Simulation summary

DFT (r2SCAN) gives Ti10AlSb5 (titanium aluminum antimonide) [I422, #97] a Ti 3d PDOS at EF (states/eV/Ti atom) of 1.29, an Al 3p PDOS at EF (states/eV/Al atom) of 0.12, a Sb 5s PDOS at EF (states/eV/Sb atom) of 0.008 and a Sb 5p PDOS at EF (states/eV/Sb atom) of 0.068.

r2SCAN+D4 predicts that Ge2Sb2Te5 [P3m1] has a ΔEf of -0.1 eV per atom. Experiment gives Ge2Sb2Te5 (layered tetradymite-like, P-3m1) a formation enthalpy of -96.16 kJ/mol, or -0.1107 eV/atom (298 K, silver-saturated, extrapolated from 455-505 K, EMF of galvanic cells).